According to PBEsol+DMFT, germanium on the antimony site (Ge_Sb) (4-fold site) in Ru₉Zn₇Sb₈ (#225) (site fraction 1/8) has a largest local d moment surviving at long times in the paramagnet of 0.156 μ_B and a max. d-shell μ_inst of 1.423 μ_B. At the PBEsol+D3(BJ) level, KMg₄SbBi₂ (#123) (uniaxial strain ε = +1.6% along [001]) shows an energy difference ΔE with respect to the unstrained lattice of 1.022 meV/atom and a stress along the uniaxial loading direction (positive for tension) of 0.704 GPa. According to r²SCAN+rVV10 with HSE06 band edges, antimony on the tin site (Sb_Sn) in tin(IV) iodate (#2) has a (1+/1-) level relative to the valence band maximum of 2.97 eV and a (1+/1-) level's depth below the conduction band minimum of 1.23 eV. At the HSE level, Y₄C₇ (001) (#14) (Y termination above 2 C, from the bulk band edges) shows a conduction band minimum below the vacuum level of 2.09 eV.